Simulation summary

1. Hf2N2O [I4/mmm], hafnium vacancy, under the most favorable growth conditions for the defect: r2SCAN with HSE06 band edges (remark: further charges may be stable) defect formation energy of the -2 charge state for EF at the valence band edge 13.28 eV, defect formation energy of the -3 charge state for EF at the valence band edge 14.49 eV, defect formation energy of the -4 charge state for EF at the valence band edge 16.15 eV
2. β-Si3N4 [P63/m], interstitial Pt, in the growth that favours it most: r2SCAN with HSE06 band edges (remark: further charges may be stable) defect formation energy of the +3 charge state for EF at the valence band edge 2.12 eV, defect formation energy of the +2 charge state for EF at the valence band edge 2.02 eV, defect formation energy of the +1 charge state for EF at the valence band edge 2.99 eV, defect formation energy of the 0 charge state for EF at the valence band edge 4.88 eV, defect formation energy of the -1 charge state for EF at the valence band edge 8.93 eV, defect formation energy of the -2 charge state for EF at the valence band edge 12.89 eV
3. Ba2S4Ti [Pnma], hydrogen at an interstitial site, under the most favorable growth conditions for the defect: r2SCAN+rVV10 with HSE06 band edges defect formation energy of the +1 charge state for EF at the valence band edge -0.23 eV, defect formation energy of the -1 charge state for EF at the valence band edge 3.69 eV
4. CsLiSO4 [Pnma], interstitial Li, in the growth that favours it most: r2SCAN with HSE06 band edges (remark: further charges may be stable; The perfect crystal gains by a distortion that a defect or a carrier set off in another calculation, so it is probably unstable at 0 K, and these numbers are for the undistorted form) defect formation energy of the +1 charge state for EF at the valence band edge -2.91 eV, defect formation energy of the 0 charge state for EF at the valence band edge 2.75 eV
5. rock-salt BaSe, substitutional fluorine on the selenium site, under the most favorable growth conditions for the defect: r2SCAN+rVV10 with HSE06 band edges defect formation energy of the +1 charge state for EF at the valence band edge -1.74 eV, defect formation energy of the 0 charge state for EF at the valence band edge 1.03 eV
6. GaAl3N4 [Pmn21], interstitial H, in the growth that favours it most: r2SCAN with HSE06 band edges defect formation energy of the +1 charge state for EF at the valence band edge -0.12 eV, defect formation energy of the 0 charge state for EF at the valence band edge 3.67 eV, defect formation energy of the -1 charge state for EF at the valence band edge 6.15 eV
7. BaO6Ta2 [P-31m], substitutional potassium on the barium site, under the most favorable growth conditions for the defect: r2SCAN with HSE06 band edges defect formation energy of the +1 charge state for EF at the valence band edge 1.96 eV, defect formation energy of the 0 charge state for EF at the valence band edge 2.06 eV, defect formation energy of the -1 charge state for EF at the valence band edge 3.11 eV
8. Li2Mg2O12S3 [Pbcn], lithium vacancy, under the most favorable growth conditions for the defect: r2SCAN with HSE06 band edges (remark: further charges may be stable) defect formation energy of the 0 charge state for EF at the valence band edge 0.84 eV, defect formation energy of the -1 charge state for EF at the valence band edge 2.89 eV
9. wurtzite-stannite Cu2HgGeS4 [Pmn21], Ge on Cu's site, in the growth that favours it most: r2SCAN with HSE06 band edges (remark: further charges may be stable) defect formation energy of the +3 charge state for EF at the valence band edge 0.43 eV, defect formation energy of the +2 charge state for EF at the valence band edge 0.70 eV, defect formation energy of the +1 charge state for EF at the valence band edge 0.91 eV
10. SbScSe3 [P2_1/m], substitutional nickel on the scandium site, under the most favorable growth conditions for the defect: r2SCAN+rVV10 with HSE06 band edges (remark: further charges may be stable) defect formation energy of the -1 charge state for EF at the valence band edge 0.65 eV, defect formation energy of the -2 charge state for EF at the valence band edge 1.61 eV, defect formation energy of the -3 charge state for EF at the valence band edge 2.20 eV
11. In2O5Ra2 [Ima2], substitutional nitrogen on the oxygen site, Wyckoff site 4b, x = 0.25, y = 0.65, z = 0.34, growth conditions minimizing the defect formation energy: r2SCAN with HSE06 band edges defect formation energy of the 0 charge state for EF at the valence band edge 2.63 eV, defect formation energy of the -1 charge state for EF at the valence band edge 4.30 eV
12. diamond cubic Si [Fd-3m], Al on Si's site, in the growth that favours it most: r2SCAN with HSE06 band edges defect formation energy of the 0 charge state for EF at the valence band edge 1.31 eV, defect formation energy of the -1 charge state for EF at the valence band edge 1.45 eV
13. Li2Se3Sn [Cc], substitutional fluorine on the selenium site, under growth conditions most conducive to the defect, on the 4a site at (0.29, 0.42, 0.9): r2SCAN+rVV10 with HSE06 band edges defect formation energy of the +1 charge state for EF at the valence band edge 0.49 eV, defect formation energy of the 0 charge state for EF at the valence band edge 1.26 eV, defect formation energy of the -1 charge state for EF at the valence band edge 2.55 eV
14. Cd5TeSe4 [P3m1], Te vacancy, site 1a at 0 0 0.92, in the growth that favours it most: r2SCAN+rVV10 with HSE06 band edges (remark: further charges may be stable) defect formation energy of the +2 charge state for EF at the valence band edge 0.47 eV, defect formation energy of the +1 charge state for EF at the valence band edge 1.12 eV, defect formation energy of the 0 charge state for EF at the valence band edge 0.93 eV
15. O3Sr2Zn [Pnma], substitutional fluorine on the oxygen site, growth environment most conducive to this defect, lattice site 4c (0.17, 0.25, 0.77): r2SCAN with HSE06 band edges (remark: further charges may be stable) defect formation energy of the +1 charge state for EF at the valence band edge -2.22 eV, defect formation energy of the -1 charge state for EF at the valence band edge 6.60 eV
16. lithium niobite (LiNbO2), substitutional chlorine on the oxygen site, under the most favorable growth conditions for the defect: r2SCAN with HSE06 band edges defect formation energy of the +1 charge state for EF at the valence band edge 2.35 eV, defect formation energy of the 0 charge state for EF at the valence band edge 3.87 eV, defect formation energy of the -1 charge state for EF at the valence band edge 5.79 eV, defect formation energy of the -2 charge state for EF at the valence band edge 8.20 eV
17. NH4CsF2 [Pnma], F on N's site, in equilibrium with the phases into which the crystal would decompose: r2SCAN with HSE06 band edges (remark: further charges may be stable) defect formation energy of the +2 charge state for EF at the valence band edge -6.91 eV
18. YOF [P21/c], Y vacancy, in the growth that favours it most: r2SCAN with HSE06 band edges defect formation energy of the +3 charge state for EF at the valence band edge 3.90 eV, defect formation energy of the +2 charge state for EF at the valence band edge 4.00 eV, defect formation energy of the +1 charge state for EF at the valence band edge 4.83 eV, defect formation energy of the -2 charge state for EF at the valence band edge 9.46 eV, defect formation energy of the -3 charge state for EF at the valence band edge 12.14 eV
19. Ba3Y2O6 [I4/mmm], K on Ba's site, site 4e at 0 0 0.18, in the growth that favours it most: r2SCAN with HSE06 band edges defect formation energy of the 0 charge state for EF at the valence band edge 1.05 eV, defect formation energy of the -1 charge state for EF at the valence band edge 1.68 eV
20. enargite (AsCu3S4), copper-on-arsenic antisite defect, under the most favorable growth conditions for the defect: r2SCAN with HSE06 band edges (remark: further charges may be stable) defect formation energy of the -2 charge state for EF at the valence band edge 1.89 eV
21. Ga5O12Y3 [Ia-3d], gallium vacancy, position 24d, fractional coordinates 0.38, 0, 0.25, growth limit with the lowest E_form for this defect: r2SCAN with HSE06 band edges defect formation energy of the +3 charge state for EF at the valence band edge 0.31 eV, defect formation energy of the +2 charge state for EF at the valence band edge 1.45 eV, defect formation energy of the +1 charge state for EF at the valence band edge 2.95 eV, defect formation energy of the -2 charge state for EF at the valence band edge 9.34 eV, defect formation energy of the -3 charge state for EF at the valence band edge 12.04 eV
22. CuS3Sb [R-3], substitutional silicon on the antimony site, under the most favorable growth conditions for the defect: r2SCAN+rVV10 with HSE06 band edges (remark: further charges may be stable) defect formation energy of the +1 charge state for EF at the valence band edge 1.44 eV, defect formation energy of the -1 charge state for EF at the valence band edge 1.75 eV
23. CaTiTeO6 [P312], Te vacancy, in the growth that favours it most: r2SCAN with HSE06 band edges defect formation energy of the +4 charge state for EF at the valence band edge 3.70 eV, defect formation energy of the +3 charge state for EF at the valence band edge 3.56 eV, defect formation energy of the +1 charge state for EF at the valence band edge 6.99 eV, defect formation energy of the -1 charge state for EF at the valence band edge 10.39 eV, defect formation energy of the -2 charge state for EF at the valence band edge 13.40 eV, defect formation energy of the -3 charge state for EF at the valence band edge 17.04 eV
24. C19H13BrO3S [P-1], bromine vacancy, at the chemical potentials of the host's decomposition phases: r2SCAN+rVV10 with HSE06 band edges defect formation energy of the 0 charge state for EF at the valence band edge 1.74 eV, defect formation energy of the -1 charge state for EF at the valence band edge 4.65 eV
25. Cu2KNbSe4 [Ama2], substitutional tungsten on the niobium site, under the most favorable growth conditions for the defect: r2SCAN+rVV10 with HSE06 band edges defect formation energy of the +1 charge state for EF at the valence band edge -0.51 eV, defect formation energy of the 0 charge state for EF at the valence band edge 0.85 eV, defect formation energy of the -1 charge state for EF at the valence band edge 2.94 eV
26. O6Pb2TiZr [R3m], substitutional cobalt on the titanium site, under the most favorable growth conditions for the defect: r2SCAN with HSE06 band edges (remark: further charges may be stable) defect formation energy of the +1 charge state for EF at the valence band edge 0.94 eV, defect formation energy of the 0 charge state for EF at the valence band edge 1.47 eV, defect formation energy of the -1 charge state for EF at the valence band edge 2.35 eV, defect formation energy of the -2 charge state for EF at the valence band edge 4.33 eV
27. Zn2MoO4(TeO3) [P21], Mo on Te's site, in the growth that favours it most: r2SCAN with HSE06 band edges defect formation energy of the -4 charge state for EF at the valence band edge 22.25 eV
28. BeCdGe2P4 [I-4], phosphorus vacancy, under the most favorable growth conditions for the defect: r2SCAN with HSE06 band edges (remark: further charges may be stable) defect formation energy of the 0 charge state for EF at the valence band edge 1.48 eV, defect formation energy of the -1 charge state for EF at the valence band edge 2.21 eV
29. ordered MgTe0.5Se0.5 [Cm], hydrogen at an interstitial site, under the most favorable growth conditions for the defect: r2SCAN+rVV10 with HSE06 band edges defect formation energy of the +1 charge state for EF at the valence band edge 0.68 eV, defect formation energy of the -1 charge state for EF at the valence band edge 3.21 eV
30. Cu2GeSTe3Zn [Cm], substitutional vanadium on the zinc site, under the most favorable growth conditions for the defect: r2SCAN+rVV10 with HSE06 band edges defect formation energy of the +1 charge state for EF at the valence band edge 0.94 eV, defect formation energy of the 0 charge state for EF at the valence band edge 1.21 eV, defect formation energy of the -1 charge state for EF at the valence band edge 2.22 eV
31. Li5ReO6 [C2/m], S on O's site, site 4i at 0.27 0 0.73, in the growth that favours it most: r2SCAN with HSE06 band edges (remark: further charges may be stable) defect formation energy of the +4 charge state for EF at the valence band edge -6.60 eV, defect formation energy of the +3 charge state for EF at the valence band edge -3.66 eV, defect formation energy of the +2 charge state for EF at the valence band edge -2.32 eV, defect formation energy of the +1 charge state for EF at the valence band edge 0.48 eV, defect formation energy of the 0 charge state for EF at the valence band edge 2.33 eV, defect formation energy of the -1 charge state for EF at the valence band edge 6.04 eV
32. α-BrNTi, substitutional aluminum on the titanium site, at the chemical potentials of the host's decomposition phases: r2SCAN+rVV10 with HSE06 band edges defect formation energy of the +1 charge state for EF at the valence band edge 2.32 eV, defect formation energy of the -1 charge state for EF at the valence band edge 2.38 eV